First-principles data

Within r²SCAN+rVV10, LiCdIn2Br5 (space group Cmc21) is found to have an energy above the convex hull of 25 meV/atom, a cohesive energy of 2.78 eV atom⁻¹ and a density of 4.73 g/cm3.

Na3Ba2UO6 (space group C2/m) was studied in r²SCAN+U, where its energy above the convex hull equals 42 meV/atom and its density equals 5.48 g/cm3.

Within r2SCAN, Nd2Co7B3 (space group P6/mmm) is found to have an energy above the convex hull of 77 meV/atom, a density of 8.49 g/cm3 and a M_tot (excl. 4f) of 5.43 μB per formula unit.

BaCaTaN3 (space group Cmcm) was studied in r2SCAN, where its energy above the convex hull equals 8 meV/atom, its cohesive energy equals 5.80 eV atom⁻¹, its density equals 6.68 g/cm3 and its formation energy per atom including spin-orbit coupling equals -1.391 eV atom⁻¹.

Cs2Ag2NpTe4 (space group C2/m) was studied in r²SCAN+rVV10, where its energy above the convex hull equals 0.0 meV/atom, its cohesive energy equals 3.50 eV atom⁻¹, its density equals 6.48 g/cm3 and its formation energy per atom including spin-orbit coupling equals -0.958 eV atom⁻¹.

CaCrIrO6 (space group P-31c) was studied in r2SCAN, where its energy above the convex hull equals 183 meV/atom, its cohesive energy equals 5.12 eV atom⁻¹, its density equals 5.71 g/cm3 and its formation energy per atom including spin-orbit coupling equals -1.829 eV atom⁻¹.

KScP2O7 (space group P21/c) was studied in r2SCAN, where its energy above the convex hull equals 0.0 meV/atom, its cohesive energy equals 5.74 eV atom⁻¹ and its density equals 2.74 g/cm3.

Within r²SCAN+rVV10, NaPb2GaBr6 (space group R3) is found to have an energy above the convex hull of 82 meV/atom, a cohesive energy of 2.97 eV atom⁻¹, a density of 4.83 g/cm3 and a formation energy per atom including spin-orbit coupling of -0.988 eV atom⁻¹.

Na4Y3SbTe8 (space group R-3m) was studied in r²SCAN+rVV10, where its energy above the convex hull equals 3 meV/atom, its cohesive energy equals 3.84 eV atom⁻¹, its density equals 5.00 g/cm3 and its formation energy per atom including spin-orbit coupling equals -1.303 eV atom⁻¹.

C24H34O2S2 (space group P-1) was studied in r²SCAN+rVV10, where its energy above the convex hull equals 101 meV/atom, its cohesive energy equals 4.61 eV atom⁻¹ and its density equals 1.29 g/cm3.

NaCu2RuCl8 (space group P-1) was studied in r²SCAN+U+rVV10, where its energy above the convex hull equals 43 meV/atom and its density equals 3.34 g/cm3.

KPCl6 (space group F-43m) was studied in r²SCAN+rVV10, where its energy above the convex hull equals 29 meV/atom, its cohesive energy equals 2.70 eV atom⁻¹ and its density equals 2.23 g/cm3.

As measured, NH4NaSO4·2H2O (P212121) has a density of 1.747 g/cm³ (lecontite, from X-ray cell). lecontite (NH4NaSO4·2H2O) was studied in r²SCAN+rVV10, where its energy above the convex hull equals 1 meV/atom, its cohesive energy equals 3.83 eV atom⁻¹ and its density equals 1.83 g/cm3.

Rb5SbO4Br2 (space group Amm2) was studied in r²SCAN+rVV10, where its energy above the convex hull equals 67 meV/atom, its cohesive energy equals 3.53 eV atom⁻¹, its density equals 4.00 g/cm3 and its formation energy per atom including spin-orbit coupling equals -1.753 eV atom⁻¹.

GdGaO3 (space group Pnma) was studied in r2SCAN, where its energy above the convex hull equals 24 meV/atom, its cohesive energy equals 6.02 eV atom⁻¹ and its density equals 8.14 g/cm3.

Within r2SCAN, PbAt4O12 (space group P-1) is found to have an energy above the convex hull of 72 meV/atom, a density of 7.63 g/cm3 and a formation energy per atom including spin-orbit coupling of -0.258 eV atom⁻¹.

C8H10 (space group P21/c) was studied in r²SCAN+rVV10, where its energy above the convex hull equals 100 meV/atom, its cohesive energy equals 4.80 eV atom⁻¹ and its density equals 1.17 g/cm3.

Within r²SCAN+U, K2BiPuO6 (space group Fm-3m) is found to have an energy above the convex hull of 28 meV/atom and a density of 6.55 g/cm3.

Within r²SCAN+rVV10, C6H9F6NdO9 (space group P-1) (remark: 4f levels left out) is found to have an energy above the convex hull of 231 meV/atom and a density of 2.53 g/cm3.

Within r2SCAN, RaGa2SiS6 (space group P1) is found to have an energy above the convex hull of 0.0 meV/atom, a cohesive energy of 4.18 eV atom⁻¹, a density of 4.09 g/cm3 and a formation energy per atom including spin-orbit coupling of -1.223 eV atom⁻¹.

Within r2SCAN, TlBa2PrCu2O7 (space group P4/mmm) (remark: 4f levels left out) is found to have an energy above the convex hull of 0.0 meV/atom, a density of 7.43 g/cm3, a M_tot (excl. 4f) of 0.00 μB per formula unit and a formation energy per atom including spin-orbit coupling of -2.004 eV atom⁻¹.

KLaCr2O8 (space group P21/c) was studied in r2SCAN, where its energy above the convex hull equals 0.0 meV/atom, its cohesive energy equals 5.31 eV atom⁻¹ and its density equals 3.79 g/cm3.

Within r²SCAN+rVV10, Cs3FeSe3 (space group Cmce) is found to have an energy above the convex hull of 0.0 meV/atom, a cohesive energy of 3.36 eV atom⁻¹ and a density of 4.46 g/cm3.

CaNiF4 (space group C2/c) was studied in r²SCAN+U, where its energy above the convex hull equals 63 meV/atom and its density equals 3.48 g/cm3.